DFT results

CoI6 (space group I41/a)
functional: r²SCAN+U+rVV10
unit cell volume: 1257 Å³
number of formula units Z: 4

hexagonal CoCu intermetallic (space group P-6m2)
functional: WC
unit cell volume (Z = 1): 21.89 Å³
volume per atom: 10.94 Å³

orthorhombic RbSb2O3Br (space group Fmm2)
functional: r²SCAN+rVV10
unit cell volume: 671.4 Å³
number of formula units Z: 4
volume per atom: 23.98 Å³

orthorhombic cesium palladium phosphide Cs2PdP2 (space group Cmcm)
functional: PBE
unit cell volume: 661.6 Å³
number of formula units Z: 4

cubic Ti2MoRu intermetallic (space group Fm-3m)
functional: LDA
unit cell volume (16 atoms): 228.0 Å³

rhombohedral magnesium mercury telluride MgHg4Te5 (space group R3m)
functional: r2SCAN
unit cell volume (hexagonal axes): 1055 Å³
number of formula units Z: 3
volume per atom: 35.17 Å³

cubic ytterbium titanium oxide Yb2Ti2O7 (space group Fd-3m)
functional: r²SCAN+D4
unit cell volume: 997.9 Å³
number of atoms in the cell: 88

HfNb5Au2 (space group P-4m2)
functional: PET-OMAD-S (machine-learned potential)
unit cell volume: 141.5 Å³
number of formula units Z: 1

tetragonal sodium zinc phosphide NaZnP (space group P4/nmm)
functional: r2SCAN
unit cell volume: 111.9 Å³
number of formula units Z: 2

tetragonal barium mercury selenide Ba2HgSe2 (space group P42/mcm)
functional: r²SCAN+rVV10
unit cell volume (Z = 6): 1056 Å³
volume per atom: 35.19 Å³

orthorhombic titanium oxide TiO2 (space group Pnma)
functional: Buckingham (force field)
remark: doubtful: it relaxed to a cell whose proportions differ from the given one's by over 8%
unit cell volume (12 atoms): 206.6 Å³

trigonal sodium indium titanium fluoride NaInTiF6 (space group P312)
functional: r2SCAN
unit cell volume (Z = 1): 152.6 Å³
volume per atom: 16.96 Å³

tetragonal titanium osmium oxide Ti5Os2O2 (space group P4/mmm)
functional: r2SCAN
unit cell volume: 227.7 Å³
number of atoms in the cell: 18

Mg3Nd (space group Fm-3m)
functional: SOGGA
unit cell volume: 399.0 Å³
number of formula units Z: 4

tetragonal Cr3PdPt12 intermetallic (space group P4/mmm)
functional: r2SCAN
unit cell volume: 238.9 Å³
number of formula units Z: 1

Al3B5N8 (space group P3m1)
functional: r²SCAN+D3(BJ)
unit cell volume: 161.8 Å³
number of atoms in the cell: 16

trigonal ZrSSe (space group P3m1)
functional: PET-MAD-S 1.6+D3(BJ) (machine-learned potential)
unit cell volume: 72.04 Å³
number of formula units Z: 1
volume per atom: 24.01 Å³

LiPt (space group Pm-3m)
functional: PBE
unit cell volume: 25.72 Å³
number of formula units Z: 1

monoclinic La4CoRh5Sn4 intermetallic (space group Pm)
functional: PBEsol
unit cell volume: 298.0 Å³
number of atoms in the cell: 14
volume per atom: 21.28 Å³

tetragonal Cr2NiPt5 intermetallic (space group I4/mmm)
functional: r2SCAN
unit cell volume (16 atoms): 228.5 Å³

tetragonal calcium fluoride CaF2 (space group P4/mmm)
functional: PBEsol
unit cell volume: 40.34 Å³
number of formula units Z: 1
volume per atom: 13.45 Å³

tetragonal MgB2Se4 (space group I-4)
functional: r²SCAN+rVV10
unit cell volume (Z = 2): 272.0 Å³

rhombohedral lanthanum zirconium nitride LaZrN2 (space group R-3m)
functional: rev-vdW-DF2
unit cell volume (hexagonal axes): 174.2 Å³
number of atoms in the cell: 12
volume per atom: 14.52 Å³

hexagonal V6Ge2C (space group P-62m)
functional: r2SCAN
unit cell volume (9 atoms): 112.0 Å³
volume per atom: 12.44 Å³